DFT results

## Zr3TiO8 in I-42m, chlorine atom occupying an oxygen lattice site (Cl_{O}), site 8i at 0.22 0.22 0.41, in the growth that favours it most
r2SCAN with HSE06 band edges results
remark: further charges may be stable
formation energy at the VBM for charge state +1: -1.76 eV
formation energy at the VBM for charge state 0: 2.53 eV

## YAl7N8 in Cm, interstitial Al, in the growth that favours it most
r2SCAN with HSE06 band edges results
formation energy at the VBM for charge state +3: -3.53 eV

## CaWO4 in I41/a, La on Ca's site, in the growth that favours it most
r2SCAN with HSE06 band edges results
remark: further charges may be stable
formation energy at the VBM for charge state +1: -3.90 eV

## Zn2AlO2N in Cmc21, oxygen-on-nitrogen antisite defect (O_{N}), in equilibrium with the phases into which the crystal would decompose
r2SCAN with HSE06 band edges results
remark: further charges may be stable
formation energy at the VBM for charge state +1: -2.00 eV

## CaZn2Sb2 in P-3m1, hydrogen interstitial (H_{i}), in the growth that favours it most
r2SCAN+rVV10 with HSE06 band edges results
remark: further charges may be stable
formation energy at the VBM for charge state +1: 1.65 eV
formation energy at the VBM for charge state -1: 1.70 eV

## CdGeAsP in Cc, oxygen atom occupying a phosphorus lattice site (O_{P}), in the growth that favours it most
r2SCAN with HSE06 band edges results
formation energy at the VBM for charge state +1: 1.60 eV
formation energy at the VBM for charge state 0: 2.12 eV
formation energy at the VBM for charge state -1: 2.67 eV

## Ga3AlSb4 in P-43m, magnesium atom occupying an aluminum lattice site (Mg_{Al}), in the growth that favours it most
r2SCAN+rVV10 with HSE06 band edges results
formation energy at the VBM for charge state 0: 0.83 eV
formation energy at the VBM for charge state -1: 0.85 eV

## scheelite-type calcium molybdate in I41/a, lithium atom occupying a calcium lattice site (Li_{Ca}), in the growth that favours it most
r2SCAN with HSE06 band edges results
formation energy at the VBM for charge state +1: 1.42 eV
formation energy at the VBM for charge state 0: 2.34 eV
formation energy at the VBM for charge state -1: 3.28 eV

## NH4CsF2 in Pnma, sulfur atom occupying a nitrogen lattice site (S_{N}), in equilibrium with the phases into which the crystal would decompose
r2SCAN with HSE06 band edges results
formation energy at the VBM for charge state +1: -2.78 eV
formation energy at the VBM for charge state -1: 7.07 eV

## InGa7N8 in Cm, tin atom occupying an indium lattice site (Sn_{In}), in equilibrium with the phases into which the crystal would decompose
r2SCAN with HSE06 band edges results
remark: further charges may be stable
formation energy at the VBM for charge state +1: -1.64 eV
formation energy at the VBM for charge state 0: 1.03 eV

## CdGa4Sb4Se in R3m, O on Sb's site, site 3a at 0 0 0.95, in the growth that favours it most
r2SCAN+rVV10 with HSE06 band edges results
formation energy at the VBM for charge state +1: 2.39 eV
formation energy at the VBM for charge state 0: 2.93 eV
formation energy at the VBM for charge state -1: 3.20 eV

## BeCdSn2As4 in I-4, nickel atom occupying a tin lattice site (Ni_{Sn}), site 2d at 0 0.5 0.75, in the growth that favours it most
r2SCAN+rVV10 with HSE06 band edges results
formation energy at the VBM for charge state +2: 2.65 eV
formation energy at the VBM for charge state +1: 1.86 eV
formation energy at the VBM for charge state 0: 1.69 eV
formation energy at the VBM for charge state -1: 2.10 eV
formation energy at the VBM for charge state -2: 2.82 eV
formation energy at the VBM for charge state -3: 4.27 eV

## stannite Cu2CdSiTe4, copper-on-cadmium antisite defect (Cu_{Cd}), in the growth that favours it most
r2SCAN+rVV10 with HSE06 band edges results
formation energy at the VBM for charge state 0: 0.55 eV
formation energy at the VBM for charge state -1: 0.59 eV

## KTbS2 in R-3m, potassium-on-terbium antisite defect (K_{Tb}), in the growth that favours it most
r2SCAN+rVV10 with HSE06 band edges results
remark: further charges may be stable
formation energy at the VBM for charge state -1: 2.96 eV
formation energy at the VBM for charge state -2: 3.95 eV

## Sr6Y2Al4O15 in C2, Si on Al's site, site 4c at 0.01 0.5 0.23, in the growth that favours it most
r2SCAN with HSE06 band edges results
remark: further charges may be stable
formation energy at the VBM for charge state +1: -3.74 eV
formation energy at the VBM for charge state -1: 6.73 eV

## Ag2Al2Se3S in C2, silver vacancy (V_{Ag}), in the growth that favours it most
r2SCAN with HSE06 band edges results
formation energy at the VBM for charge state 0: 1.13 eV
formation energy at the VBM for charge state -1: 1.26 eV

## CuCdGaS3 in Cm, N on S's site, site 2a at 0.15 0 0.87, in the growth that favours it most
r2SCAN with HSE06 band edges results
remark: further charges may be stable
formation energy at the VBM for charge state 0: 2.35 eV
formation energy at the VBM for charge state -1: 2.52 eV

## BaMg3(CO3)4 in R32, nitrogen atom occupying an oxygen lattice site (N_{O}), site 9e at 0.59 0 0.5, in the growth that favours it most
r2SCAN with HSE06 band edges results
formation energy at the VBM for charge state +1: 2.65 eV
formation energy at the VBM for charge state 0: 2.83 eV
formation energy at the VBM for charge state -1: 5.43 eV

## zircon-type hafnium silicate, chlorine interstitial (Cl_{i}), in the growth that favours it most
r2SCAN with HSE06 band edges results
formation energy at the VBM for charge state +5: 1.57 eV
formation energy at the VBM for charge state +4: 1.40 eV
formation energy at the VBM for charge state +2: 4.18 eV
formation energy at the VBM for charge state +1: 4.90 eV
formation energy at the VBM for charge state 0: 7.58 eV
formation energy at the VBM for charge state -1: 10.15 eV

## B20 ruthenium monosilicide, arsenic atom occupying a silicon lattice site (As_{Si}), in the growth that favours it most
r2SCAN with HSE06 band edges results
remark: further charges may be stable
formation energy at the VBM for charge state +1: 0.33 eV

## strontium hydroxide in Pnma, lanthanum atom occupying a strontium lattice site (La_{Sr}), in the growth that favours it most
r2SCAN with HSE06 band edges results
remark: further charges may be stable
formation energy at the VBM for charge state +1: -2.94 eV

## Na6MgS4 in P63mc, sodium vacancy (V_{Na}), site 6c at 0.47 0.53 0.33, in the growth that favours it most
r2SCAN with HSE06 band edges results
remark: further charges may be stable
formation energy at the VBM for charge state 0: 0.97 eV
formation energy at the VBM for charge state -1: 2.06 eV

## Ta4Co5As5 in I-4, O on As's site, site 2c at 0 0.5 0.25, in the growth that favours it most
r2SCAN with HSE06 band edges results
formation energy at the VBM for charge state +1: 4.33 eV
formation energy at the VBM for charge state 0: 5.11 eV
formation energy at the VBM for charge state -1: 6.04 eV
formation energy at the VBM for charge state -2: 7.78 eV
formation energy at the VBM for charge state -3: 9.69 eV

## wurtz-kesterite Ag2CdSnS4, antimony atom occupying a tin lattice site (Sb_{Sn}), in the growth that favours it most
r2SCAN+rVV10 with HSE06 band edges results
remark: further charges may be stable
formation energy at the VBM for charge state +1: -0.20 eV
formation energy at the VBM for charge state 0: 0.91 eV
formation energy at the VBM for charge state -1: 1.91 eV

## RbNa2BO3 in Pmmn, Rb on Na's site, in the growth that favours it most
r2SCAN with HSE06 band edges results
formation energy at the VBM for charge state -1: 6.66 eV

## copper cadmium germanium selenide in Pmn21, cobalt atom occupying a copper lattice site (Co_{Cu}), in the growth that favours it most
r2SCAN with HSE06 band edges results
formation energy at the VBM for charge state +1: 0.07 eV
formation energy at the VBM for charge state 0: 0.82 eV

## CaSn2F6 in P-1, oxygen atom occupying a fluorine lattice site (O_{F}), site 2i at 0.41 0.94 0.11, in the growth that favours it most
r2SCAN+rVV10 with HSE06 band edges results
formation energy at the VBM for charge state +1: -0.12 eV
formation energy at the VBM for charge state 0: 1.78 eV
formation energy at the VBM for charge state -1: 2.84 eV

## MgCN2 in P63/mmc, interstitial H, in the growth that favours it most
r2SCAN with HSE06 band edges results
formation energy at the VBM for charge state +1: 0.07 eV
formation energy at the VBM for charge state -1: 5.07 eV

## bismuth copper oxyselenide in P4/nmm, bismuth vacancy (V_{Bi}), in the growth that favours it most
r2SCAN with HSE06 band edges results
formation energy at the VBM for charge state 0: 1.75 eV
formation energy at the VBM for charge state -1: 1.75 eV
formation energy at the VBM for charge state -2: 1.75 eV
formation energy at the VBM for charge state -3: 1.76 eV

## SrZnPF in P4/nmm, hydrogen interstitial (H_{i}), in the growth that favours it most
r2SCAN with HSE06 band edges results
formation energy at the VBM for charge state +1: 0.70 eV
formation energy at the VBM for charge state -1: 3.63 eV

## C4H4BrN2NaO3 in C2/c, nitrogen vacancy (V_{N}), site 8f at 0.25 0.49 0.99, in equilibrium with the phases into which the crystal would decompose
r2SCAN+rVV10 with HSE06 band edges results
formation energy at the VBM for charge state +1: 0.91 eV
formation energy at the VBM for charge state 0: 2.39 eV
formation energy at the VBM for charge state -1: 5.75 eV

## SrLuCuS3 in Cmcm, samarium atom occupying a lutetium lattice site (Sm_{Lu}), in the growth that favours it most
r2SCAN with HSE06 band edges results
formation energy at the VBM for charge state 0: 0.13 eV